We ran r2SCAN on cubic Cs<sub>2</sub>ThTeO<sub>6</sub> in Fm-3m and found that its magnetic moment per formula unit is 0.00 μB.